Calculated properties

Q: What does r2SCAN+rVV10 give for CdK$_4$AsP [#160]?
A: The mixing enthalpy with respect to R$\bar{3}$m K$_4$CdAs$_2$ and R$\bar{3}$m K$_4$CdP$_2$ is 0.893 meV per atom.